r2SCAN+U+rVV10 predicts that NiIBr (space group P63mc) has a volume of the unit cell of 160.4 Å³ and a number of formula units Z of 2. r2SCAN predicts that NaLaS2 (space group R-3m) has a cell volume V (hexagonal axes) of 306.7 Å³ and a number of formula units Z of 3. MEAM (force field) predicts that Co3Al4 (space group C2/m) (remark: doubtful: it relaxed to a cell whose proportions differ from the given one's by over 8%) has a cell volume (14 atoms) of 195.2 Å³. PBEsol predicts that Ni4LiSb (space group C2/m) has a volume of the unit cell of 142.5 Å³ and a number of formula units Z of 2. PBEsol gives RbLi2BiBr6 (space group R-3) a unit cell volume (hexagonal axes) of 1023 Å³ and a number of formula units Z of 3. revPBE gives ilmenite-type LiTaO3 a unit cell volume (hexagonal axes, 30 atoms) of 358.2 Å³. vdW-DF3-opt1 predicts that TiMo2Al9 (space group Fmmm) has a unit-cell volume of 721.4 Å³, a number of atoms in the cell of 48 and a volume per atom of 15.03 Å³. PBE predicts that In3GaP4 (space group R3m) has a volume of the unit cell (hexagonal axes) of 608.3 Å³ and a number of formula units Z of 3. r2SCAN gives MgPtP (space group P-6m2) a cell volume V (3 atoms) of 50.93 Å³. MACE-MPA-0 (machine-learned potential) predicts that Ta2FeZn (space group P4/mmm) has a conventional cell volume (4 atoms) of 60.64 Å³ and a volume per atom of 15.16 Å³. r2SCAN predicts that Na4BrF3 (space group Pm-3m) has a cell volume of 134.3 Å³, a number of atoms in the cell of 8 and a volume per atom of 16.78 Å³. r2SCAN predicts that Mg4NiPtIn2 (space group P-6m2) has a cell volume V of 152.3 Å³ and a number of atoms in the cell of 8. r2SCAN predicts that ZrTi2Ni4As4 (space group Pm) has a unit-cell volume (Z = 1) of 166.2 Å³. N12 gives Nb2H (space group C2/m) a volume of the conventional unit cell (Z = 2) of 75.29 Å³. PBE+D3 predicts that InGaSbP (space group R3m) has a unit cell volume (hexagonal axes) of 330.6 Å³, a number of atoms in the cell of 12 and a volume per atom of 27.55 Å³. r2SCAN gives KLiPdF6 (space group P312) a volume of the unit cell of 135.7 Å³, a number of atoms in the cell of 9 and a volume per atom of 15.07 Å³. PBEsol predicts that SnSiO4 (space group Cmmm) has a volume of the unit cell of 119.2 Å³ and a number of formula units Z of 2. r2SCAN+rVV10 gives CaSnBr4 (space group P21/m) a cell volume V of 347.5 Å³, a number of formula units Z of 2 and a volume per atom of 28.96 Å³. PBEsol gives rocksalt KCl a unit cell volume of 240.3 Å³ and a number of formula units Z of 4. LDA gives Hf4Zr4MoW3Ir4 (space group P-43m) a unit cell volume (16 atoms) of 271.2 Å³ and a volume per atom of 16.95 Å³. PBE gives B3NAsSb (space group P3m1) a unit cell volume of 77.56 Å³ and a number of formula units Z of 1. r2SCAN predicts that Pb2SnMgTe4 (space group P-1) has a conventional cell volume of 257.0 Å³ and a number of formula units Z of 1. r2SCAN+rVV10 gives Co2Cu5 (space group C2/m) a cell volume (Z = 2) of 156.0 Å³. r2SCAN+D3(BJ) gives TePI (space group P3m1) a volume of the unit cell of 89.06 Å³ and a number of atoms in the cell of 3.